1. tetragonal CdZnPb2As4 (I-4, #82): PET-OMAD-S (machine-learned potential) conventional cell volume 445.2 Å³, number of formula units Z 2, volume per atom 27.83 Å³
2. tetragonal Fe2MnB2 (P4/mbm, #127): GGA-PBEsol unit cell volume (Z = 2) 84.00 Å³, volume per atom 8.400 Å³
3. orthorhombic Co2Ru4Ge2Si (Amm2, #38): GGA-PBEsol cell volume (Z = 2) 231.0 Å³
4. tetragonal BeAg2SiS4 (I-4, #82): r²SCAN+SOC cell volume 305.6 Å³, number of atoms in the cell 16
5. ZrNbSe4 (I-4m2): PET-OMAD-S (machine-learned potential) volume of the conventional unit cell 273.4 Å³, number of atoms in the cell 12, volume per atom 22.78 Å³
6. hexagonal W2FeB6 (P6_3/mmc, #194): r²SCAN cell volume 162.5 Å³, number of formula units Z 2, volume per atom 9.030 Å³
7. GeSiS4 (P-42c): r²SCAN+D4 conventional cell volume 259.1 Å³, number of formula units Z 2
8. tetragonal V2CN (P4/mmm, #123): GFN1-xTB (tight binding) cell volume V 34.05 Å³, number of formula units Z 1
9. Na3VTe4 (I-43m): HSE unit-cell volume (Z = 2) 495.1 Å³, volume per atom 30.94 Å³
10. monoclinic RbPBr6 (C2/m, #12): GGA-PBEsol conventional cell volume (16 atoms) 537.0 Å³, volume per atom 33.56 Å³
11. monoclinic C6I6 (P2_1/c, #14): rVV10 conventional cell volume 599.8 Å³, number of atoms in the cell 24
12. cubic Ca2CdSeO6 (Fm-3m, #225): SCAN cell volume (Z = 4) 489.6 Å³
13. BiAl3O6 (R3): GGA-PBE cell volume V (hexagonal axes) 310.6 Å³, number of formula units Z 3, volume per atom 10.35 Å³
14. tetragonal Sr2ScTaO6 (P4/mmm, #123): DFT-LDA cell volume 127.9 Å³, number of formula units Z 1
15. rhombohedral CaHf3Se6Cl2 (R-3m, #166): r²SCAN unit cell volume (hexagonal axes, 36 atoms) 979.2 Å³
16. rhombohedral Sr3As2 (R-3c, #167): GGA-PBEsol cell volume V (hexagonal axes, 30 atoms) 1087 Å³
17. L12 Ni3Al: revPBE+D3 unit-cell volume (4 atoms) 43.08 Å³
18. monoclinic Cu2GeSe3 (Cc, #9): r²SCAN conventional cell volume (24 atoms) 517.7 Å³, volume per atom 21.57 Å³
19. cubic CsCaHfNbO6 (F-43m, #216): DFT-LDA unit cell volume 532.6 Å³, number of formula units Z 4
20. tetragonal KLaTi2O6 (P4/mmm, #123): PET-OMat-S (machine-learned potential) unit cell volume (10 atoms) 122.1 Å³, volume per atom 12.21 Å³
21. cubic TbN (Fm-3m, #225): GGA-PBE cell volume V (Z = 4) 121.0 Å³, volume per atom 15.13 Å³
22. orthorhombic Y2Ti3O9 (Pmc2_1, #26): r²SCAN unit cell volume (56 atoms) 654.1 Å³
23. hexagonal Sr2NiZn2As3 (P6_3/mmc, #194): r²SCAN conventional cell volume (16 atoms) 351.8 Å³
24. cubic Pb2HfZrO6 (Fm-3m, #225): GGA-PBEsol cell volume 561.5 Å³, number of atoms in the cell 40, volume per atom 14.04 Å³